DFT results

RbKTe (space group F-43m) by r²SCAN+rVV10 → CBM effective mass 0.32 m0